Calculated properties

At the r2SCAN level, Ti10BSb6 (P-31m, #162) shows an ε_2 at 0.5 eV excluding the intraband (Drude) term of 61, an ε_2 at 0.75 eV excluding the intraband (Drude) term of 44, an ε_2 at 1 eV excluding the intraband (Drude) term of 34, an ε_2 at 1.25 eV excluding the intraband (Drude) term of 28, an ε_2 at 1.5 eV excluding the intraband (Drude) term of 22 and an ε_2 at 2 eV excluding the intraband (Drude) term of 18.

According to r2SCAN, NbCoZn (P-62m, #189) has an ε_2 at 3 eV excluding the intraband (Drude) term of 24 and an ε_2 at 5 eV excluding the intraband (Drude) term of 7.5.

At the r2SCAN level, CaAg3Al2 (Cmmm, #65) shows an ε_2 at 3 eV excluding the intraband (Drude) term of 11 and an ε_2 at 5 eV excluding the intraband (Drude) term of 5.0.

According to r2SCAN, CuAu4Ga2 (R-3m) has an ε_2 at 0.5 eV excluding the intraband (Drude) term of 127, an ε_2 at 0.75 eV excluding the intraband (Drude) term of 64, an ε_2 at 1 eV excluding the intraband (Drude) term of 32, an ε_2 at 1.25 eV excluding the intraband (Drude) term of 16, an ε_2 at 1.5 eV excluding the intraband (Drude) term of 8.9 and an ε_2 at 2 eV excluding the intraband (Drude) term of 5.2.

According to r2SCAN+U, KNi(CO3)2 (R-3, #148) has an ε_2 at 0.5 eV excluding the intraband (Drude) term of 9.0, an ε_2 at 0.75 eV excluding the intraband (Drude) term of 1.3, an ε_2 at 1 eV excluding the intraband (Drude) term of 0.89, an ε_2 at 1.25 eV excluding the intraband (Drude) term of 1.2, an ε_2 at 1.5 eV excluding the intraband (Drude) term of 1.0 and an ε_2 at 2 eV excluding the intraband (Drude) term of 1.1.

At the r2SCAN+rVV10 level, ZrCl (P-3m1, #164) shows an ε_2 at 0.5 eV excluding the intraband (Drude) term of 7.9, an ε_2 at 0.75 eV excluding the intraband (Drude) term of 6.5, an ε_2 at 1 eV excluding the intraband (Drude) term of 11, an ε_2 at 1.25 eV excluding the intraband (Drude) term of 17, an ε_2 at 1.5 eV excluding the intraband (Drude) term of 11 and an ε_2 at 2 eV excluding the intraband (Drude) term of 15.

According to r2SCAN, Rh5Sb (Cmmm, #65) has an ε_2 at 0.5 eV excluding the intraband (Drude) term of 112, an ε_2 at 0.75 eV excluding the intraband (Drude) term of 89, an ε_2 at 1 eV excluding the intraband (Drude) term of 74, an ε_2 at 1.25 eV excluding the intraband (Drude) term of 65, an ε_2 at 1.5 eV excluding the intraband (Drude) term of 47 and an ε_2 at 2 eV excluding the intraband (Drude) term of 29.

At the r2SCAN level, Hf4AuAlN2 (P-6m2, #187) shows an ε_2 at 0.5 eV excluding the intraband (Drude) term of 27, an ε_2 at 0.75 eV excluding the intraband (Drude) term of 33, an ε_2 at 1 eV excluding the intraband (Drude) term of 32, an ε_2 at 1.25 eV excluding the intraband (Drude) term of 33, an ε_2 at 1.5 eV excluding the intraband (Drude) term of 34 and an ε_2 at 2 eV excluding the intraband (Drude) term of 17.

According to r2SCAN, TiV3Al2C2 (P3m1, #156) has an ε_2 at 0.5 eV excluding the intraband (Drude) term of 48, an ε_2 at 0.75 eV excluding the intraband (Drude) term of 30, an ε_2 at 1 eV excluding the intraband (Drude) term of 29, an ε_2 at 1.25 eV excluding the intraband (Drude) term of 24, an ε_2 at 1.5 eV excluding the intraband (Drude) term of 22 and an ε_2 at 2 eV excluding the intraband (Drude) term of 16.

According to r2SCAN, Mn2Al (I4/mmm, #139) has an ε_2 at 0.5 eV excluding the intraband (Drude) term of 26, an ε_2 at 0.75 eV excluding the intraband (Drude) term of 34, an ε_2 at 1 eV excluding the intraband (Drude) term of 26, an ε_2 at 1.25 eV excluding the intraband (Drude) term of 24, an ε_2 at 1.5 eV excluding the intraband (Drude) term of 28 and an ε_2 at 2 eV excluding the intraband (Drude) term of 18.

At the r2SCAN level, ScMnZn4 (F-43m, #216) shows an ε_2 at 3 eV excluding the intraband (Drude) term of 12 and an ε_2 at 5 eV excluding the intraband (Drude) term of 11.

At the r2SCAN+rVV10 level, La8Ir3Te4S (R-3m) shows an ε_2 at 3 eV excluding the intraband (Drude) term of 14 and an ε_2 at 5 eV excluding the intraband (Drude) term of 9.4.

At the r2SCAN level, BaYPt (P4/nmm, #129) shows an ε_2 at 0.5 eV excluding the intraband (Drude) term of 23, an ε_2 at 0.75 eV excluding the intraband (Drude) term of 16, an ε_2 at 1 eV excluding the intraband (Drude) term of 24, an ε_2 at 1.25 eV excluding the intraband (Drude) term of 27, an ε_2 at 1.5 eV excluding the intraband (Drude) term of 20 and an ε_2 at 2 eV excluding the intraband (Drude) term of 9.4.

According to r2SCAN, Ba2Pt4AuIn3 (P-4m2, #115) has an ε_2 at 0.5 eV excluding the intraband (Drude) term of 64, an ε_2 at 0.75 eV excluding the intraband (Drude) term of 35, an ε_2 at 1 eV excluding the intraband (Drude) term of 32, an ε_2 at 1.25 eV excluding the intraband (Drude) term of 22, an ε_2 at 1.5 eV excluding the intraband (Drude) term of 19 and an ε_2 at 2 eV excluding the intraband (Drude) term of 11.

At the r2SCAN level, NiAuSn6 (R-3, #148) shows an ε_2 at 0.5 eV excluding the intraband (Drude) term of 129, an ε_2 at 0.75 eV excluding the intraband (Drude) term of 125, an ε_2 at 1 eV excluding the intraband (Drude) term of 101, an ε_2 at 1.25 eV excluding the intraband (Drude) term of 73, an ε_2 at 1.5 eV excluding the intraband (Drude) term of 52 and an ε_2 at 2 eV excluding the intraband (Drude) term of 23.

According to r2SCAN, CaNi2As2 (P4/nmm, #129) has an ε_2 at 0.5 eV excluding the intraband (Drude) term of 64, an ε_2 at 0.75 eV excluding the intraband (Drude) term of 48, an ε_2 at 1 eV excluding the intraband (Drude) term of 33, an ε_2 at 1.25 eV excluding the intraband (Drude) term of 23, an ε_2 at 1.5 eV excluding the intraband (Drude) term of 13 and an ε_2 at 2 eV excluding the intraband (Drude) term of 8.4.

According to r2SCAN, SrMgIn (P4/nmm) has an ε_2 at 3 eV excluding the intraband (Drude) term of 9.6 and an ε_2 at 5 eV excluding the intraband (Drude) term of 2.8.

At the r2SCAN level, Ag4OF2 (I4/mmm, #139) shows an ε_2 at 0.5 eV excluding the intraband (Drude) term of 0.00, an ε_2 at 0.75 eV excluding the intraband (Drude) term of 0.00, an ε_2 at 1 eV excluding the intraband (Drude) term of 0.00, an ε_2 at 1.25 eV excluding the intraband (Drude) term of 0.00, an ε_2 at 1.5 eV excluding the intraband (Drude) term of 0.04 and an ε_2 at 2 eV excluding the intraband (Drude) term of 1.9.

According to r2SCAN, La2YSi2 (P4/mbm, #127) has an ε_2 at 3 eV excluding the intraband (Drude) term of 13 and an ε_2 at 5 eV excluding the intraband (Drude) term of 6.3.

According to r2SCAN, Ru2ZnAl3 (P4/mmm, #123) has an ε_2 at 0.5 eV excluding the intraband (Drude) term of 21, an ε_2 at 0.75 eV excluding the intraband (Drude) term of 16, an ε_2 at 1 eV excluding the intraband (Drude) term of 17, an ε_2 at 1.25 eV excluding the intraband (Drude) term of 20, an ε_2 at 1.5 eV excluding the intraband (Drude) term of 17 and an ε_2 at 2 eV excluding the intraband (Drude) term of 20.

According to r2SCAN, Sr2MgCu3Sn4 (P-4m2, #115) has an ε_2 at 0.5 eV excluding the intraband (Drude) term of 55, an ε_2 at 0.75 eV excluding the intraband (Drude) term of 25, an ε_2 at 1 eV excluding the intraband (Drude) term of 18, an ε_2 at 1.25 eV excluding the intraband (Drude) term of 17, an ε_2 at 1.5 eV excluding the intraband (Drude) term of 14 and an ε_2 at 2 eV excluding the intraband (Drude) term of 7.6.

According to r2SCAN, Sc6CP2Se3 (C2/m) has an ε_2 at 0.5 eV excluding the intraband (Drude) term of 8.0, an ε_2 at 0.75 eV excluding the intraband (Drude) term of 4.8, an ε_2 at 1 eV excluding the intraband (Drude) term of 3.0, an ε_2 at 1.25 eV excluding the intraband (Drude) term of 2.0, an ε_2 at 1.5 eV excluding the intraband (Drude) term of 2.2 and an ε_2 at 2 eV excluding the intraband (Drude) term of 4.6.

According to r2SCAN, LaNiSi (P-6m2) has an ε_2 at 3 eV excluding the intraband (Drude) term of 10 and an ε_2 at 5 eV excluding the intraband (Drude) term of 6.9.

According to r2SCAN, ScCoSi3 (I4mm) has an ε_2 at 0.5 eV excluding the intraband (Drude) term of 48, an ε_2 at 0.75 eV excluding the intraband (Drude) term of 34, an ε_2 at 1 eV excluding the intraband (Drude) term of 27, an ε_2 at 1.25 eV excluding the intraband (Drude) term of 33, an ε_2 at 1.5 eV excluding the intraband (Drude) term of 39 and an ε_2 at 2 eV excluding the intraband (Drude) term of 29.